## MgFeSnO4 (P4122), double counting: following, bands: pbesol, kelvin: 600
PBEsol+DMFT at 600 K, paramagnetic results
calculated energy gap of the paramagnetic state from dynamical mean-field theory: 1.6 eV
DMFT long-time local moment along one axis in the paramagnetic state, maximum over sites: 3.87 μ_B
largest equal-time local moment along one axis in DMFT: 3.89 μ_B

## CaY2Ti2O7 (Cm), double counting: following, bands: pbesol, kelvin: 600
PBEsol+DMFT at 600 K, paramagnetic results
calculated energy gap of the paramagnetic state from dynamical mean-field theory: 0.5 eV
DMFT long-time local moment along one axis in the paramagnetic state, maximum over sites: 0.91 μ_B
largest equal-time local moment along one axis in DMFT: 1.33 μ_B

## Li5Fe3O8 (C2/m), double counting: following, bands: pbesol, kelvin: 600
PBEsol+DMFT at 600 K, paramagnetic results
calculated energy gap of the paramagnetic state from dynamical mean-field theory: 0.7 eV
DMFT long-time local moment along one axis in the paramagnetic state, maximum over sites: 4.62 μ_B
largest equal-time local moment along one axis in DMFT: 4.66 μ_B